OsBr2F2 (#65) was studied in r2SCAN+rVV10, where its unit cell volume (Z = 2) equals 196.2 Å³.
Within PET-OMat-S (machine-learned potential), VGeO4 (Cmmm) is found to have a unit cell volume of 120.5 Å³ and a number of atoms in the cell of 12.
Sc2MnIn (P4/mmm) was studied in r²SCAN, where its unit cell volume equals 83.60 Å³ and its number of formula units Z equals 1.
Ti2N2S (I4/mmm) was studied in PET-OMAD-S (machine-learned potential), where its unit cell volume (Z = 2) equals 163.1 Å³.